DFT results

r2SCAN run on Sc2HfAl9 in P4/mmm finished: superconducting transition temperature for μ* = 0.10 = 0.00 K, superconducting transition temperature for μ* = 0.16 = 0.00 K
r2SCAN run on L10 PtZn finished: superconducting transition temperature for μ* = 0.10 = 0.00 K, superconducting transition temperature for μ* = 0.16 = 0.00 K
PBEsol with spin–orbit coupling run on ScZrBi in No. 129 finished: superconducting transition temperature for μ* = 0.10 = 1.1 K, superconducting transition temperature for μ* = 0.16 = 0.25 K
r2SCAN run on Zr5CN4 in No. 166 finished: superconducting transition temperature for μ* = 0.10 = 13 K, superconducting transition temperature for μ* = 0.16 = 6.8 K
r2SCAN run on Y2RuIrIn in Imm2 finished: superconducting transition temperature for μ* = 0.10 = 1.0 K, superconducting transition temperature for μ* = 0.16 = 0.23 K
r2SCAN run on Y2Rh2CuSi3 in Amm2 finished: superconducting transition temperature for μ* = 0.10 = 0.15 K, superconducting transition temperature for μ* = 0.16 = 0.00 K
r2SCAN run on TiW7 in Im-3m finished: superconducting transition temperature for μ* = 0.10 = 0.00 K, superconducting transition temperature for μ* = 0.16 = 0.00 K
r2SCAN run on C54 TiSi2 in No. 70 finished: superconducting transition temperature for μ* = 0.10 = 0.16 K, superconducting transition temperature for μ* = 0.16 = 0.00 K